Simulation summary

BaAg4Al [P-6m2, No. 187] / r²SCAN / cell volume V (6 atoms) 134.8 Å³ / volume per atom 22.47 Å³
Sc2InAlN4 [P2/m, No. 10] / r²SCAN / cell volume V 88.19 Å³ / number of formula units Z 1
Ti2Co3Cu [R-3m, No. 166] / r²SCAN (remark: doubtful) / cell volume V (hexagonal axes, 18 atoms) 229.9 Å³
Ti2V6SiGe3 [C2, No. 5] / MACE-MPA-0 (machine-learned potential) / cell volume V 346.4 Å³ / number of atoms in the cell 24
SrSnSSe [Pmm2, No. 25] / r²SCAN / cell volume V 114.1 Å³ / number of atoms in the cell 4 / volume per atom 28.52 Å³
W2IrPt [Pmm2, No. 25] / PET-OMat-S (machine-learned potential) / cell volume V 61.39 Å³ / number of atoms in the cell 4
AgTa(PO4)2 [C2/m] / r²SCAN / cell volume V 364.1 Å³ / number of atoms in the cell 24
Au2HgGeTe4 [I-42m, No. 121] / vdW-DF / cell volume V (16 atoms) 556.3 Å³ / volume per atom 34.77 Å³
BaInSn2Br8 [P2/m, No. 10] / r²SCAN+rVV10 / cell volume V (12 atoms) 428.6 Å³ / volume per atom 35.72 Å³
Y2Ag2S2TeSe [P1] / r²SCAN / cell volume V (8 atoms) 195.4 Å³ / volume per atom 24.43 Å³
BaZn [Pm-3m] / HISS / cell volume V 70.70 Å³ / number of formula units Z 1
K3Ta2TcO8F [Cmmm] / r²SCAN / cell volume V 767.4 Å³ / number of atoms in the cell 60